Computed values

| Compound | Space group | Theory | N(EF) with SOC [per eV per atom] |
|---|---|---|---|
| Ga2Pd8Sb | C2/m | r²SCAN | 0.39 |
| Au2SnZn | P21/m | r²SCAN | 0.33 |